At the r2SCAN+rVV10 level, InSiPSe (R3m) shows a conventional cell volume (hexagonal axes) of 294.2 Å³ and a number of atoms in the cell of 12.